Calculated properties

According to r²SCAN+U, sodium cerium vanadium oxide (Na₂CeVO₄) (space group P2/m, #10) has a M_tot of 0.00 μB per formula unit. According to r²SCAN, sodium selenate (space group Fddd, #70) has a total magnetic moment per formula unit of 0.00 μB. At the r²SCAN level, scandium iron germanide (ScFe₂Ge₂) (space group Pbcm, #57) shows a total magnetic moment of 0.00 μB/formula unit. According to r²SCAN+rVV10, YScTe3 (space group Pnma) has a magnetic moment of 0.00 μB per formula unit. At the r²SCAN level, SnGeSi₂ (space group I-42d, #122) shows a net magnetic moment per f.u. of 0.00 μB. According to r²SCAN, LiFeHfSnO₆ (space group R3, #146) (remark: not the ground state) has a magnetic moment of 5.0 μB per formula unit. According to HSEsol, defect chalcopyrite cadmium gallium selenide (space group I-4, #82) has a magnetic moment of 0.00 μB/formula unit. At the r²SCAN level, protactinium cobalt carbide (PaCoC) (space group P4₂/mmc, #131) shows a magnetic moment of 0.00 μB/formula unit. At the r²SCAN+rVV10 level, Ag2GeS3 (space group Cmc21) shows a magnetic moment of 0.00 μB/formula unit. At the r²SCAN+rVV10 level, zinc manganese sulfide (Zn₃MnS₄) (space group P3m1, #156) shows a magnetic moment of 0.00 μB/formula unit. At the HSE level, CuBS₂ (space group I-42d, #122) shows a total magnetic moment of 0.00 μB per formula unit. According to r²SCAN, potassium manganese zinc phosphide (KMn₂Zn₂P₃) (space group R-3m, #166) has a total spin moment of 0.00 μB/formula unit. At the GGA-PBEsol level, hafnium vanadium tungsten oxide (HfVW₂O₁₀) (space group Cm, #8) (remark: another spin order may be lower) shows a total magnetic moment of 0.60 μB/formula unit. According to r²SCAN, NiPt₃ intermetallic (space group Pmmm, #47) has a total magnetic moment of 2.11 μB per formula unit. According to rev-vdW-DF2, Y3Ag (space group Pnma) has a total magnetic moment of 0.00 μB/formula unit. According to PBE+U, cesium titanium manganese oxide (Cs₂Ti₃MnO₉) (space group C2/m, #12) has a magnetic moment of 0.00 μB/formula unit. At the r²SCAN+U+rVV10 level, magnesium vanadium iodide (Mg₃VI₈) (space group R-3m, #166) shows a net moment of 0.00 μB/formula unit. At the r²SCAN+rVV10 level, La₃ScSb₃Te₂ (space group P6₃/mcm, #193) shows a net magnetic moment per f.u. of 0.00 μB. According to PBEsol+SOC, NaMn3O6 (space group C2/m) has a net magnetic moment of 8.00 μB per formula unit. At the r²SCAN level, cesium magnesium zinc fluoride (CsMgZnF₆) (space group Imma, #74) shows a magnetic moment of 1.00 μB per formula unit. At the r²SCAN level, Rh3PuO6 (space group Cmmm) shows a total magnetic moment of 0.00 μB per formula unit. According to r²SCAN+rVV10, TlAlSi₂As₄ (space group C2/m, #12) has a total spin moment of 0.00 μB per formula unit. At the r²SCAN level, molybdenum mononitride (space group P6₃/mmc, #194) shows a net magnetic moment of 0.00 μB per formula unit. According to r²SCAN+U, zinc iron indium oxide (Zn₂FeInO₅) (space group P6₃/mmc, #194) has a net moment per formula unit of 0.00 μB. At the r²SCAN+rVV10 level, RuPo₂ (space group F-43m, #216) shows a net moment of 0.00 μB/formula unit. At the HSE level, bismuth cadmium zirconium oxide (Bi₂CdZrO₆) (space group R3, #146) shows a total spin moment per formula unit of 0.00 μB. At the WC level, Ta2VMoO6 (space group R3) (remark: another spin order may be lower) shows a magnetic moment of 2.85 μB per formula unit. According to r²SCAN, NaLi3Hg2O4 (space group C222) has a net moment of 0.00 μB/formula unit. According to r²SCAN+rVV10, KNbB₂O₆ (space group Cc, #9) has a total spin moment of 0.00 μB per formula unit. At the r²SCAN level, Ba2Be3O5 (space group P-3c1) shows a magnetic moment per formula unit of 0.00 μB. At the GGA-PBEsol level, RhCoPt₂ intermetallic (space group C2/m, #12) (remark: another spin order may be lower) shows a total magnetic moment of 2.97 μB per formula unit. According to r²SCAN+U+rVV10, TiCl3 (space group P-1) has a M_tot of 0.00 μB per formula unit.